With r²SCAN+rVV10 with HSE06 band edges, we obtain for Pm-3m VTc(110) on I4/mmm SnF4(001), fit 2 (remark: this method failed a lab check: a barrier's change between two metals on one substrate) a Schottky barrier height for electrons of 0.462 eV and a Schottky barrier height for holes of 5.08 eV. Calculations on I4/mmm Bi2O2Se(112) on Fm-3m LiF(100) with r²SCAN+rVV10 with HSE06 band edges yield a valence band discontinuity ΔE_v (positive if higher in Bi2O2Se) of 4.39 eV and a conduction band discontinuity ΔE_c (positive if higher in Bi2O2Se) of -6.51 eV. Calculations on AlB2-type chromium diboride (+2.25% biaxial strain in the (11-20) plane, other dimensions held) with DFT-LDA yield a total magnetic moment per atom of 0.39 Bohr magnetons per atom. Calculations on Mo2RuB2 in Pnnm, #58 with r2SCAN meta-GGA (remark: metallic, and in good metals electrons carry most of the heat) yield a ratio of bulk to shear moduli (K/G) of 1.92, a longitudinal elastic wave velocity (v_l) of 7.54 km s⁻¹, a transverse sound velocity of 4.18 km s⁻¹, an average sound velocity of 4.66 km s⁻¹, a Debye temperature of 624 K and an amorphous limit of the lattice thermal conductivity of 1.8 W/(m K). With HSE06 + spin-orbit coupling, we obtain for negative charge carriers (e⁻) in Cu2HgSnTe2S2 in Fmm2, #42 a peak τ-scaled power factor σS²/τ at 300 K under the constraint abs(S) ≥ 100 μV K⁻¹ of 2.5 ×10¹⁰ W/(m K² s). With r2SCAN meta-GGA, we obtain for 9R-BaRuO3 in R-3m (+1.6% uniaxial strain along [0001], other dimensions held) a softest optical mode frequency at q = 0 (negative if unstable) of 58.63 cm⁻¹. Calculations on Hf3CuGa3 in C2/m, #12 with r2SCAN meta-GGA yield an average net Bader charge per Hf atom of 1.41 e, an average net Bader charge per Cu atom of -0.79 e and an average net Bader charge per Ga atom of -1.14 e. With r²SCAN+rVV10, we obtain for Fm-3m Pd(100) on P4/nmm WO3(001) a shortest interatomic distance across the interface of 2.11 Å and an interface dipole of -1.30 eV. With r²SCAN+rVV10, we obtain for BeBr2 in P42/nmc a formation energy of -1.12 eV per atom. Experimentally, BeBr2 (Ibam) has a formation enthalpy of -353.5 kJ/mol (298.15 K). With SCAN, we obtain for MgZnHg2SeTe3 in Pmm2 an effective mass of electrons of 0.05 m_0. With r²SCAN+rVV10, we obtain for KHg2AlS4 in I222, #23 a V/N of 25.2 Å³ per atom. With r2SCAN meta-GGA, we obtain for La4YIn5 in P4/mmm, #123 a nearest-neighbour bond length d(Y–In) of 3.25 Å and a nearest-neighbour bond length d(La–In) of 3.42 Å. With HSE06 hybrid DFT, we obtain for diffusion of Al-site Be via Al vacancies in alumina (Al2O3) in R-3c, #167 (corundum, q = -4) (remark: The guest and the vacancy have formal charges of one sign, so they may repel, and be kept together only by the definition) an E_m in the (0 0 1) plane of 2.08 eV and an energy of the highest saddle point for an impurity jump of 1.02 eV. With DFT (PBEsol), we obtain for Mg3Y in Pm-3m (remark: without LO-TO splitting) a highest Γ-point phonon frequency of 229 cm⁻¹. With r²SCAN + spin-orbit coupling, we obtain for holes in LiPrGe in P-62m, #189 (remark: The undoped crystal's own electrons and holes change the coefficient by 10 μV/K or more up to 10²⁰ per cm³ at 300 K, up to 10²⁰ at 600 K and up to 10²¹ at 900 K, and the second set's often at heavier doping and lower temperature too. Those values, of which some even have their sign reversed, hang on the overlap, and on giving electrons and holes the same relaxation time. r2SCAN can close a real gap. In the DFT code and without spin-orbit coupling, HSE06 gives these bands no gap) a Seebeck coefficient at 300 K and a carrier concentration of 1e+18 cm⁻³ of -40 uV/K, a Seebeck coefficient at 300 K and a carrier concentration of 1e+19 cm⁻³ of 5 uV/K, a Seebeck coefficient at 300 K and a carrier concentration of 1e+20 cm⁻³ of 93 uV/K and a Seebeck coefficient at 300 K and a carrier concentration of 1e+21 cm⁻³ of 60 uV/K. Calculations on CdSnSbAs in Cc, #9 with r²SCAN+rVV10 yield an orbital-resolved DOS at E_F for As 4p (eV⁻¹ per As atom) of 0.003.